Calculated properties

Calculations on Ca4Mg3Al (space group P4/mmm) with r2SCAN meta-GGA yield an interband ε2 (3 eV) of 6.3 and an interband ε2 (5 eV) of 2.3.